First-principles data

- Fm-3m Ag(110) on I-42d CuInS2(110): r²SCAN+rVV10 shortest interfacial contact distance 2.53 Å, interface dipole Δ -0.790 eV